First-principles data

When Cd2AsSe4F (space group P21/m) is calculated with r²SCAN+rVV10, the unit cell volume is 1692 Å³ and the number of formula units Z is 8.
When Mo2VN3 (space group P-62m) is calculated with DFT (r2SCAN), the unit cell volume is 57.30 Å³ and the number of formula units Z is 1.
When Sn3Ba (space group P6_3/mmc) is calculated with DFT (LDA), the unit cell volume is 235.5 Å³ and the number of atoms in the cell is 8.
We ran DFT (r2SCAN) on PtAgCs2Cl5 (space group P4/mmm) and found that its unit cell volume (Z = 1) is 271.2 Å³.
We ran MS2 on Al20V2La (space group Fd-3m) and found that its unit cell volume (Z = 8) is 3040 Å³.
When SbTaO4 (space group Cmc2_1) is calculated with SevenNet-0+D3(BJ) (machine-learned potential), the unit cell volume is 330.9 Å³ and the number of atoms in the cell is 24.
We ran hybrid DFT (HSE06) on lithium tetrafluoroborate (LiBF4) (space group I4_1/amd) and found that its unit cell volume is 244.6 Å³ and its number of formula units Z is 4.
We ran r²SCAN+rVV10 on LaMgSb3 (space group Pbcm) and found that its unit cell volume (Z = 4) is 556.0 Å³ and its volume per atom is 27.80 Å³.
We ran DFT (r2SCAN) on L12 Ni3Ti (space group Pm-3m) and found that its unit cell volume is 45.56 Å³ and its number of formula units Z is 1.
We ran r²SCAN+rVV10 on HfScCuS4 (space group P3m1) and found that its unit cell volume is 138.3 Å³ and its number of formula units Z is 1.
We ran PET-OMat-S (machine-learned potential) on Mn3Co6Al2Sb (space group P-3m1) and found that its unit cell volume (12 atoms) is 146.3 Å³.
When GaV4C3 (space group P6_3/mmc) is calculated with DFT (PBEsol), the unit cell volume is 162.2 Å³ and the number of atoms in the cell is 16.